First-principles data

At the r2SCAN level, Ti4WCo5 intermetallic in P4/mmm shows a minimum titanium–cobalt bond distance d_min of 2.57 Å and a minimum tungsten–cobalt bond distance d_min of 2.59 Å.
At the r2SCAN level, CuAg2ZnGa intermetallic in Imm2 shows a minimum copper–gallium bond distance d_min of 2.48 Å, a minimum copper–zinc bond distance d_min of 2.50 Å and a minimum silver–zinc bond distance d_min of 2.69 Å.
At the r2SCAN+rVV10 level, Na2IrH7 (sodium iridium hydride) in C2/c shows a minimum iridium–hydrogen bond distance d_min of 1.59 Å and a minimum sodium–hydrogen bond distance d_min of 2.25 Å.
According to r2SCAN, Sr6Ta2O11 in P1 has a minimum tantalum–oxygen bond distance d_min of 1.88 Å and a minimum strontium–oxygen bond distance d_min of 2.39 Å.
According to r2SCAN+U+rVV10, manganese disulfate (Mn(SO4)2) in C2/m has a minimum sulfur–oxygen bond distance d_min of 1.41 Å and a minimum manganese–oxygen bond distance d_min of 1.88 Å.
At the r2SCAN level, Sr2Ag5Ga4 intermetallic in Fmmm shows a minimum silver–gallium bond distance d_min of 2.57 Å and a minimum strontium–gallium bond distance d_min of 3.34 Å.
At the r2SCAN+rVV10 level, Sr2CdAsP in Cmc21 shows a minimum cadmium–phosphorus bond distance d_min of 2.62 Å, a minimum cadmium–arsenic bond distance d_min of 2.81 Å and a minimum strontium–phosphorus bond distance d_min of 2.98 Å.
According to r2SCAN, Ca4RhGa3 intermetallic in Pmm2 has a minimum rhodium–gallium bond distance d_min of 2.47 Å, a smallest gallium–gallium separation d_min of 2.59 Å, a minimum calcium–rhodium bond distance d_min of 2.98 Å and a minimum calcium–gallium bond distance d_min of 3.06 Å.
At the r2SCAN level, Ca5Ga2N4 (calcium gallium nitride) in Cmce shows a minimum gallium–nitrogen bond distance d_min of 1.94 Å and a minimum calcium–nitrogen bond distance d_min of 2.40 Å.
At the r2SCAN level, Cs3AlF6 in R-3 shows a minimum aluminum–fluorine bond distance d_min of 1.82 Å and a minimum cesium–fluorine bond distance d_min of 2.83 Å.
According to r2SCAN, La8In2Al intermetallic in C2/m has a minimum lanthanum–aluminum bond distance d_min of 3.16 Å and a minimum lanthanum–indium bond distance d_min of 3.36 Å.
According to r2SCAN, Ta2Co intermetallic in I4/mcm has a smallest cobalt–cobalt separation d_min of 2.48 Å and a minimum tantalum–cobalt bond distance d_min of 2.60 Å.
At the r2SCAN level, ZrTaSb (zirconium tantalum antimonide) in I4/mmm shows a smallest tantalum–tantalum separation d_min of 2.91 Å, a minimum tantalum–antimony bond distance d_min of 2.92 Å and a minimum zirconium–antimony bond distance d_min of 2.94 Å.
At the r2SCAN+U level, MgIn6WO12 (magnesium indium tungsten oxide) in P-1 shows a minimum tungsten–oxygen bond distance d_min of 2.03 Å, a minimum magnesium–oxygen bond distance d_min of 2.05 Å and a minimum indium–oxygen bond distance d_min of 2.12 Å.
According to r2SCAN+rVV10, Al2CdTe2Se2 in P1 has a minimum aluminum–selenium bond distance d_min of 2.41 Å, a minimum aluminum–tellurium bond distance d_min of 2.62 Å and a minimum cadmium–selenium bond distance d_min of 2.67 Å.
At the r2SCAN level, Ba3InRu2O9 (barium indium ruthenium oxide) in P-3m1 shows a minimum ruthenium–oxygen bond distance d_min of 1.95 Å, a minimum indium–oxygen bond distance d_min of 2.14 Å and a minimum barium–oxygen bond distance d_min of 2.87 Å.